Task: estimate the r2SCAN+U+rVV10 result for Cu2InCl6 (C2/c, No. 15).
Answer: saturation magnetisation μ_0M_s 0.056 T and spin polarization of the density of states at the Fermi level -100 %

Q: What does r2SCAN+U give for TlFe2SnO6 (P1)?
A: The saturation magnetisation μ_0M_s is 0.098 T and the spin polarization of the density of states at the Fermi level is 83 %.

Q: What does DFT-r2SCAN give for ZrTi3Co2 (Cmcm, No. 63)?
A: The saturation magnetisation μ_0M_s is 0.003 T and the spin polarization of the density of states at the Fermi level is 16 %.

Q: What does DFT-r2SCAN give for BaRhO3 (R-3m, No. 166)?
A: The saturation magnetisation μ_0M_s is 0.17 T and the spin polarization of the density of states at the Fermi level is -100 %.

Q: What does r2SCAN+rVV10 give for Ba3PtP (P21/c)?
A: The saturation magnetisation μ_0M_s is 0.046 T and the spin polarization of the density of states at the Fermi level is 54 %.

Q: What does DFT-r2SCAN give for CrFe2Ni (I-4m2)?
A: The saturation magnetisation μ_0M_s is 0.73 T and the spin polarization of the density of states at the Fermi level is -48 %.

Task: estimate the DFT-r2SCAN result for Mn3Fe2Ge3 (P6_3/mcm, No. 193).
Answer: saturation magnetisation μ_0M_s 1.55 T and spin polarization of the density of states at the Fermi level -34 %

Q: What does DFT-r2SCAN give for PuGa2 (P6/mmm, No. 191)?
A: The saturation magnetisation μ_0M_s is 0.97 T and the spin polarization of the density of states at the Fermi level is 45 %.

Task: estimate the DFT-r2SCAN result for V2CrMn (P4/mmm, No. 123).
Answer: saturation magnetisation μ_0M_s 0.15 T and spin polarization of the density of states at the Fermi level -63 %

Task: estimate the DFT-r2SCAN result for CoPt (R-3m).
Answer: saturation magnetisation μ_0M_s 0.97 T and spin polarization of the density of states at the Fermi level -55 %
Experiment gives CoPt (L1_0, P4/mmm) a saturation magnetisation of 1.01 T (298 K).

Task: estimate the DFT-r2SCAN result for Cr5Ir (Cmmm, No. 65).
Answer: saturation magnetisation μ_0M_s 0.44 T and spin polarization of the density of states at the Fermi level 91 %

Q: What does DFT-r2SCAN give for Ba2FeIr3O12 (R-3m, No. 166)?
A: The saturation magnetisation μ_0M_s is 0.049 T and the spin polarization of the density of states at the Fermi level is -80 %.